First-principles data

Tl2BaThSe4 (P2/m) was studied in r2SCAN+rVV10, where its calculated band gap Eg equals 1.58 eV.

SiC6N4H8F6 (Cmmm) was studied in r2SCAN+rVV10, where its calculated band gap Eg equals 3.67 eV.